Simulation summary

Q: What does DFT-r2SCAN give for a (010) slab of Mo1 O6 P1 Tl1 (Fddd) (2 O termination above 4 O)?
A: The energy of occupied surface states above the valence band maximum is 0.17 eV and the average surface stress (f_xx + f_yy)/2 (positive in tension) is 0.2 N/m.

Task: estimate the DFT-r2SCAN result for the (10-10) surface of Ba3YRu2O9 (P63/mmc) (ending in half a plane of Ba2Y2 over O).
Answer: energy of occupied surface states above the valence band maximum 0.23 eV and average surface stress (f_xx + f_yy)/2 (positive in tension) 0.6 N/m

Task: estimate the DFT-r2SCAN result for a (110) slab of fluorite plutonium dioxide (PuO₂ termination above PuO₂).
Answer: energy of occupied surface states above the valence band maximum 0.20 eV and average surface stress (f_xx + f_yy)/2 (positive in tension) 2.3 N/m

Q: What does DFT-r2SCAN give for a (101) slab of Al2 Mg1 N4 Si1 (I-42m) (half a plane of Mg termination above N)?
A: The energy of occupied surface states above the valence band maximum is 1.03 eV, the E_CBM − E_SS (lowest unoccupied surface state) is 0.98 eV and the average surface stress (f_xx + f_yy)/2 (positive in tension) is 1.2 N/m.